Crystal & Symmetry & Theory & Result \\
\hline
SrYb4Si5O17 & P21/m & r2SCAN meta-GGA & cell volume 694.4 Å³; number of formula units Z 2 \\
SrCu2Sn2 & No. 129 & r2SCAN meta-GGA & cell volume (Z = 2) 220.9 Å³; volume per atom 22.09 Å³ \\